DFT results

cubic zinc monoselenide by LDA => conventional cell volume (8 atoms) 171.9 Å³